Calculated properties

compound  symmetry  theory  result
CaLaSi2  Pmc21  r2SCAN  m(Ca) 0.05 μB; m(La) 0.10 μB
C14H26NiO6  P-1  r2SCAN+rVV10  m(Ni) 1.66 μB
LaCu3O4  Pm-3n  r2SCAN+U  m(Cu) 0.42 μB; m(O) 0.21 μB
Am2Sn2O7  Fd-3m  r2SCAN  m(Am) 5.40 μB
ScZrZn2  P4/mmm  r2SCAN  m(Sc) 0.05 μB; m(Zr) 0.23 μB
C18H14MnN8O4  P-1  r2SCAN+rVV10  m(Mn) 4.20 μB
Mn2CrAl  P4/mmm  r2SCAN  m(Mn) 3.61 μB; m(Cr) -2.95 μB; m(Al) -0.09 μB
C10H12Br4Cl2CuN2O  P-1  r2SCAN+rVV10  m(Cu) 0.51 μB
LaZrSn  I4/mmm  r2SCAN  m(La) 0.29 μB; m(Zr) 0.71 μB; m(Sn) -0.06 μB
Ni2CrSe4  Imma  r2SCAN  m(Cr) 2.75 μB
Cs2Mn3CrF12  R-3m  r2SCAN+U  m(Mn) 3.95 μB; m(Cr) 2.45 μB
Cu2NiF6  C2/m  r2SCAN+U  m(Cu) 0.76 μB; m(Ni) -1.73 μB